crystal  space group  system  theory  remark  result  experimental value
rhombohedral CdLi$_{4}$N$_{2}$  R-3m  -  r2SCAN+D3(BJ)  -  calculated band gap 0.90 eV  -
monoclinic W$_{4}$S$_{2}$Te$_{3}$Se$_{3}$  Pm  -  HSE06 hybrid DFT  doubtful: it includes the strain energy of another functional's geometry  formation energy -0.46 eV/atom  -
Fm-3m Na2S(111) on P-1 Fe3Al2Si3(001)  -  -  r2SCAN+rVV10  -  work of separation 1.00 J/m²; shortest distance across 2.37 Å; interface dipole -3.13 eV  -
Ta2VMo6  C2/m  -  r2SCAN meta-GGA  -  resistivity times mean free path along worst axis 11.1 ×10⁻¹⁶ Ω m²  -
NiMn2Cl6  C2/m  -  HSE06 hybrid DFT  -  sizes of the largest moments within atomic spheres (Mn) 4.49 μB; sizes of the largest moments within atomic spheres (Ni) 1.70 μB; sizes of the largest moments within atomic spheres (Cl) 0.12 μB  -
orthorhombic Zn$_{2}$NiAc  Pnma  -  r2SCAN meta-GGA  -  ratio of the second-greatest to the greatest of the three principal plasma energies 0.85; share of sunlight that a flat surface absorbs 37 %; transmittance of daylight through a film 10 nm thick 24 %; plasmonic quality −ε1/ε2 at 300 nm 0.343; reflectance at 300 nm 45 %; contrast of the reflectance between polarisations at 300 nm 6 points  -
orthorhombic La$_{3}$PTe$_{2}$  Immm  -  r2SCAN+rVV10  -  formation energy -1.87 eV/atom  -
monoclinic Cs$_{3}$GeS$_{3}$  C2/m  -  r2SCAN+rVV10  -  energy above hull 0.0 meV/atom; cohesive energy 3.49 eV/atom; density 3.91 g/cm³  -
monoclinic Fe$_{2}$Sr$_{2}$LiN$_{3}$  C2/c  (101) surface plane  r2SCAN meta-GGA  -  surface energy 1.02 J/m2  -
Zr3Nb3Ir2  Pmm2  +2.25% shear strain between [100] and [001]  DFT (PBEsol)  -  density of states within about 0.2 eV of the Fermi level 0.819 states/eV per atom; energy relative to the unstrained cell 1.405 meV/atom; shear stress 1.121 GPa  -
tetragonal Al$_{4}$Mo$_{2}$Gd  I4/mmm  -  r2SCAN meta-GGA  -  reflectance (450 nm) 48 %; reflectance (550 nm) 49 %; reflectance (633 nm) 50 %; reflectance (650 nm) 52 %  -
CaCo2B2N  I4/mmm  (100) surface, 3.4 Å film  r2SCAN meta-GGA  -  net magnetic moment 0.42 μB/atom  -
tetragonal ZnNi$_{3}$Fe$_{2}$  P4/mmm  -  r2SCAN meta-GGA  -  shear modulus 81.5 GPa; Young's modulus 213 GPa; Poisson ratio 0.31; density 8.64 g/cm³; hydrostatic bulk modulus 184 GPa; universal anisotropy index 1.0  -
rhombohedral Cr$_{2}$BaK$_{2}$O$_{8}$  R-3m  -  r2SCAN meta-GGA  -  elastic constant (C11) 66.2 GPa; elastic constant (C12) 33.0 GPa; elastic constant (C13) 28.3 GPa; elastic constant (C33) 78.2 GPa; elastic constant (C44) 23.2 GPa; elastic constant (C14) -2.3 GPa  -
triclinic PuPS$_{4}$  P-1  -  r2SCAN+rVV10  -  energy above hull 5 meV/atom; cohesive energy 4.35 eV/atom; density 4.62 g/cm³; formation energy with spin-orbit coupling -1.076 eV/atom  -
monoclinic Ni$_{2}$P$_{2}$O$_{7}$  Cc  -  r2SCAN+U  -  density 4.12 g/cm³; energy above competing phases 26 meV/atom  Ni2P2O7 (β, C2/m): density 4.1698 g/cm³ (single crystal, 853 K, X-ray density, high-temperature Weissenberg X-ray)